Simulation summary

Q: What does r2SCAN shifted to the HSE06 gap give for Sr₂As₂S₅ in Pca2₁, #29?
A: The calculated onset above band gap is 0.04 eV, the onset of direct absorption at 10 per μm is 2.45 eV, the direct absorption at 589 nm is 2.0 per μm and the efficiency of an ideal solar cell 0.5 μm thick by direct absorption is 21.0 %.

Task: estimate the r2SCAN+rVV10 shifted to the HSE06 gap result for K₂ZrS₃ in Cmcm, #63.
Answer: calculated onset above band gap 0.08 eV, onset of direct absorption at 10 per μm 2.90 eV, direct absorption at 589 nm 0.00 per μm and efficiency of an ideal solar cell 0.5 μm thick by direct absorption 11.2 %

Q: What does r2SCAN+rVV10 shifted to the HSE06 gap give for SmHoBr₃ in C2/m, #12 (remark: 4f levels left out)?
A: The calculated onset above band gap is 0.21 eV, the onset of direct absorption at 10 per μm is 1.43 eV, the direct absorption at 589 nm is 22 per μm and the efficiency of an ideal solar cell 0.5 μm thick by direct absorption is 26.8 %.

Q: What does r2SCAN+rVV10 shifted to the HSE06 gap give for BaTb₂S₄ in Pnma, #62 (remark: 4f levels left out)?
A: The calculated onset above band gap is 0.77 eV, the onset of direct absorption at 10 per μm is 3.97 eV, the direct absorption at 589 nm is 0.00 per μm and the efficiency of an ideal solar cell 0.5 μm thick by direct absorption is 2.5 %.

Q: What does r2SCAN+U+rVV10 shifted to the HSE06 gap give for CrV16O41 in Pmm2?
A: The calculated onset above band gap is 0.13 eV, the onset of direct absorption at 10 per μm is 0.78 eV, the direct absorption at 589 nm is 5.8 per μm and the efficiency of an ideal solar cell 0.5 μm thick by direct absorption is 11.8 %.

Q: What does r2SCAN+U shifted to the HSE06 gap give for CoMn₃O₈ in R-3m, #166?
A: The calculated onset above band gap is 0.05 eV, the onset of direct absorption at 10 per μm is 3.04 eV, the direct absorption at 589 nm is 0.00 per μm and the efficiency of an ideal solar cell 0.5 μm thick by direct absorption is 8.4 %.

Q: What does r2SCAN shifted to the HSE06 gap give for Sr7SiN6 in Pbcn?
A: The calculated onset above band gap is 0.31 eV, the onset of direct absorption at 10 per μm is 3.11 eV, the direct absorption at 589 nm is 0.00 per μm and the efficiency of an ideal solar cell 0.5 μm thick by direct absorption is 11.9 %.

Q: What does r2SCAN+rVV10 shifted to the HSE06 gap give for RbKAuSb in Ama2?
A: The calculated onset above band gap is 0.35 eV, the onset of direct absorption at 10 per μm is 2.35 eV, the direct absorption at 589 nm is 2.0 per μm and the efficiency of an ideal solar cell 0.5 μm thick by direct absorption is 21.3 %.

Q: What does r2SCAN shifted to the HSE06 gap give for Ca₅P₈ in C2/m, #12?
A: The calculated onset above band gap is 0.35 eV, the onset of direct absorption at 10 per μm is 2.61 eV, the direct absorption at 589 nm is 0.37 per μm and the efficiency of an ideal solar cell 0.5 μm thick by direct absorption is 16.3 %.

Task: estimate the r2SCAN+U shifted to the HSE06 gap result for NaCeTiO₄ in P4/nmm, #129.
Answer: calculated onset above band gap 0.31 eV, onset of direct absorption at 10 per μm 5.67 eV, direct absorption at 589 nm 0.15 per μm and efficiency of an ideal solar cell 0.5 μm thick by direct absorption 12.9 %

Q: What does r2SCAN+rVV10 shifted to the HSE06 gap give for Rb2SnI3Br in Immm?
A: The calculated onset above band gap is 0.00 eV, the onset of direct absorption at 10 per μm is 1.88 eV, the direct absorption at 589 nm is 11 per μm and the efficiency of an ideal solar cell 0.5 μm thick by direct absorption is 33.2 %.

Q: What does r2SCAN+rVV10 shifted to the HSE06 gap give for CrPSe4 in P-1?
A: The calculated onset above band gap is 0.18 eV, the onset of direct absorption at 10 per μm is 2.26 eV, the direct absorption at 589 nm is 4.8 per μm and the efficiency of an ideal solar cell 0.5 μm thick by direct absorption is 24.6 %.

Task: estimate the r2SCAN+U+rVV10 shifted to the HSE06 gap result for PdCrBr6 in C2/m.
Answer: calculated onset above band gap 0.05 eV, onset of direct absorption at 10 per μm 1.56 eV, direct absorption at 589 nm 4.6 per μm and efficiency of an ideal solar cell 0.5 μm thick by direct absorption 31.0 %

Task: estimate the r2SCAN+rVV10 shifted to the HSE06 gap result for Nb₃SI₃Br₃Cl in P3m1, #156.
Answer: calculated onset above band gap 0.00 eV, onset of direct absorption at 10 per μm 1.67 eV, direct absorption at 589 nm 18 per μm and efficiency of an ideal solar cell 0.5 μm thick by direct absorption 31.8 %

Q: What does r2SCAN+U shifted to the HSE06 gap give for trilayer nickelate La₄Ni₃O₈?
A: The calculated onset above band gap is 0.27 eV, the onset of direct absorption at 10 per μm is 1.75 eV and the efficiency of an ideal solar cell 0.5 μm thick by direct absorption is 21.3 %.

Task: estimate the r2SCAN+rVV10 shifted to the HSE06 gap result for NiP₂Se₆ in C2, #5.
Answer: calculated onset above band gap 0.24 eV, onset of direct absorption at 10 per μm 1.16 eV, direct absorption at 589 nm 40 per μm and efficiency of an ideal solar cell 0.5 μm thick by direct absorption 19.5 %

Task: estimate the r2SCAN+rVV10 shifted to the HSE06 gap result for C₁₈H₁₃BrO₂S in P2₁, #4.
Answer: calculated onset above band gap 0.04 eV, onset of direct absorption at 10 per μm 2.75 eV and direct absorption at 589 nm 0.00 per μm

Task: estimate the r2SCAN+rVV10 shifted to the HSE06 gap result for C₂₂H₁₂Cl₂ in P2₁/c, #14.
Answer: calculated onset above band gap 0.00 eV, onset of direct absorption at 10 per μm 3.00 eV, direct absorption at 589 nm 0.24 per μm and efficiency of an ideal solar cell 0.5 μm thick by direct absorption 24.5 %

Q: What does r2SCAN+rVV10 shifted to the HSE06 gap give for Sr₅Sn₂Te₂ in Cmce, #64?
A: The calculated onset above band gap is 0.02 eV, the onset of direct absorption at 10 per μm is 1.98 eV, the direct absorption at 589 nm is 29 per μm and the efficiency of an ideal solar cell 0.5 μm thick by direct absorption is 32.6 %.

Task: estimate the r2SCAN shifted to the HSE06 gap result for LaCu2O4 in I41/a.
Answer: calculated onset above band gap 0.00 eV, onset of direct absorption at 10 per μm 1.96 eV, direct absorption at 589 nm 26 per μm and efficiency of an ideal solar cell 0.5 μm thick by direct absorption 27.2 %

Task: estimate the r2SCAN+rVV10 shifted to the HSE06 gap result for Cs₂ZnTeS in P2₁/m, #11.
Answer: calculated onset above band gap 0.05 eV, onset of direct absorption at 10 per μm 3.10 eV, direct absorption at 589 nm 0.00 per μm and efficiency of an ideal solar cell 0.5 μm thick by direct absorption 9.4 %

Task: estimate the r2SCAN+rVV10 shifted to the HSE06 gap result for Tl₂SmHoS₄ in P2/m, #10 (remark: 4f levels left out).
Answer: calculated onset above band gap 1.09 eV, onset of direct absorption at 10 per μm 3.73 eV, direct absorption at 589 nm 0.00 per μm and efficiency of an ideal solar cell 0.5 μm thick by direct absorption 2.5 %

Task: estimate the r2SCAN shifted to the HSE06 gap result for Cd₂PaNpO₈ in Cmmm, #65.
Answer: calculated onset above band gap 0.70 eV, onset of direct absorption at 10 per μm 3.80 eV, direct absorption at 589 nm 0.00 per μm and efficiency of an ideal solar cell 0.5 μm thick by direct absorption 4.3 %

Task: estimate the r2SCAN+rVV10 shifted to the HSE06 gap result for Mo₂SBr₂ in Cmcm, #63.
Answer: calculated onset above band gap 0.00 eV, onset of direct absorption at 10 per μm 2.55 eV, direct absorption at 589 nm 6.9 per μm and efficiency of an ideal solar cell 0.5 μm thick by direct absorption 26.4 %

Task: estimate the r2SCAN shifted to the HSE06 gap result for ordered ZnSe₀.₇₅S₀.₂₅ in R3m, #160.
Answer: calculated onset above band gap 0.06 eV, onset of direct absorption at 10 per μm 3.86 eV, direct absorption at 589 nm 0.00 per μm and efficiency of an ideal solar cell 0.5 μm thick by direct absorption 11.3 %

Task: estimate the r2SCAN+rVV10 shifted to the HSE06 gap result for C₁₀H₈Cl₂Cu₂N₂ in P-1, #2.
Answer: calculated onset above band gap 0.60 eV, onset of direct absorption at 10 per μm 3.19 eV, direct absorption at 589 nm 0.00 per μm and efficiency of an ideal solar cell 0.5 μm thick by direct absorption 5.6 %

Q: What does r2SCAN shifted to the HSE06 gap give for LuCoH₃ in Cmcm, #63?
A: The calculated onset above band gap is 0.49 eV, the onset of direct absorption at 10 per μm is 1.33 eV, the direct absorption at 589 nm is 34 per μm and the efficiency of an ideal solar cell 0.5 μm thick by direct absorption is 11.4 %.

Task: estimate the r2SCAN+rVV10 shifted to the HSE06 gap result for K₃Sc₃US₈ in R-3m, #166.
Answer: calculated onset above band gap 0.02 eV, onset of direct absorption at 10 per μm 4.31 eV, direct absorption at 589 nm 0.00 per μm and efficiency of an ideal solar cell 0.5 μm thick by direct absorption 13.1 %

Q: What does r2SCAN shifted to the HSE06 gap give for Sr6MnN5 in P63/mcm?
A: The calculated onset above band gap is 0.08 eV, the onset of direct absorption at 10 per μm is 2.31 eV, the direct absorption at 589 nm is 6.5 per μm and the efficiency of an ideal solar cell 0.5 μm thick by direct absorption is 23.1 %.

Q: What does r2SCAN+U shifted to the HSE06 gap give for ZnV3O8 in P21/m?
A: The calculated onset above band gap is 0.01 eV, the onset of direct absorption at 10 per μm is 2.86 eV, the direct absorption at 589 nm is 0.00 per μm and the efficiency of an ideal solar cell 0.5 μm thick by direct absorption is 19.5 %.

Q: What does r2SCAN+rVV10 shifted to the HSE06 gap give for ordered Y₂Se₀.₅S₂.₅ in Immm, #71?
A: The calculated onset above band gap is 1.15 eV, the onset of direct absorption at 10 per μm is 3.82 eV, the direct absorption at 589 nm is 0.44 per μm and the efficiency of an ideal solar cell 0.5 μm thick by direct absorption is 11.7 %.

Q: What does r2SCAN shifted to the HSE06 gap give for Cu₂HgS in I-42d, #122?
A: The calculated onset above band gap is 0.01 eV, the onset of direct absorption at 10 per μm is 1.98 eV, the direct absorption at 589 nm is 14 per μm and the efficiency of an ideal solar cell 0.5 μm thick by direct absorption is 32.7 %.